According to PBEsol, WMoC in I41md (remark: without LO-TO splitting) has a highest zone-center phonon frequency of 743 cm⁻¹.

At the PET-OMAD-S (machine-learned potential) level, TaTiSi in P3m1 (remark: without LO-TO splitting) shows a highest zone-center phonon frequency of 380 cm⁻¹.